We ran r²SCAN+U on V3MoO6 (No. 146) and found that its in-plane (ab) electron effective mass is 4.4 m_e and its electron effective mass m_e* along the c direction is 6.4 m_e.
We ran DFT-r2SCAN on K2Pb(OH)6 (R-3) and found that its in-plane (ab) electron effective mass is 0.54 m_e and its electron effective mass m_e* along the c direction is 0.46 m_e.
We ran r²SCAN+rVV10 on K2NaInCl4 (No. 10) and found that its electron effective mass along the b axis is 0.59 m_e, its effective mass of electrons at an angle of 6° to the crystallographic c axis is 0.63 m_e and its electron eff. mass (6° off the (100) normal) is 1.4 m_e.
When K2CaZnAs2 (No. 72) is calculated with r²SCAN+rVV10, the electron effective mass m_e* along the c direction is 0.18 m_e, the electron effective mass along the a axis is 0.23 m_e and the electron effective mass along the b axis is 0.26 m_e.
When Li2CuHgCl6 (No. 1) is calculated with DFT-r2SCAN, the electron effective mass along an axis tilted 11 degrees from [10−1] is 7.1 m_e and the electron effective mass at 18° from the a axis is 30 m_e.
When Mg4As2O (I4/mmm) is calculated with DFT-r2SCAN, the in-plane (ab) electron effective mass is 0.35 m_e and the electron effective mass m_e* along the c direction is 0.25 m_e.
When Cs2Li3GaSe4 (No. 72) is calculated with r²SCAN+rVV10, the electron effective mass m_e* along the c direction is 0.41 m_e, the electron effective mass along the b axis is 0.47 m_e and the electron effective mass along the a axis is 0.60 m_e.
When Sc2(SO4)3 (R-3c) is calculated with DFT-r2SCAN, the in-plane (ab) electron effective mass is 12 m_e and the electron effective mass m_e* along the c direction is 6.2 m_e.
We ran r²SCAN+rVV10 on Ca2ZnO2Br2 (No. 139) and found that its in-plane (ab) electron effective mass is 0.77 m_e and its electron effective mass m_e* along the c direction is 0.75 m_e.
When Zr2N2S (P-3m1) is calculated with DFT-r2SCAN, the in-plane (ab) electron effective mass is 0.35 m_e and the electron effective mass m_e* along the c direction is 0.84 m_e.
We ran r²SCAN+rVV10 on LaTe2 (No. 71) and found that its electron effective mass along the b axis is 0.098 m_e, its electron effective mass m_e* along the c direction is 8.2 m_e and its electron effective mass along the a axis is 24 m_e.
We ran r²SCAN+U on Ag2VF6 (No. 14) and found that its m_e* at 2° from the ab-plane normal is 10 m_e and its electron effective mass at 2° from the a axis is 21 m_e.
We ran r²SCAN+rVV10 on orthorhombic CsPbBr3 (Pnma) and found that its electron effective mass m_e* along the c direction is 0.32 m_e, its electron effective mass along the a axis is 0.35 m_e and its electron effective mass along the b axis is 0.59 m_e.
We ran DFT-r2SCAN on RuPS (No. 14) and found that its electron eff. mass (18° off the (100) normal) is 0.70 m_e, its effective mass of electrons at an angle of 18° to the crystallographic c axis is 2.0 m_e and its electron effective mass along the b axis is 2.9 m_e.
When LiRuTeO6 (No. 102) is calculated with DFT-r2SCAN, the in-plane (ab) electron effective mass is 1.3 m_e and the electron effective mass m_e* along the c direction is 3.0 m_e.
We ran r²SCAN+rVV10 on RhBr3 (C2/m) and found that its electron effective mass along an axis tilted 10 degrees from [101] is 0.78 m_e, its electron effective mass along the b axis is 1.9 m_e and its electron effective mass along an axis tilted 10 degrees from [10−1] is 3.1 m_e.